Calculated properties

Within HSE06 hybrid DFT, fcc elemental tantalum (remark: doubtful: it includes the strain energy of another functional's geometry) is found to have an energy difference ΔE with respect to the Cccm phase of 159.1 meV/atom.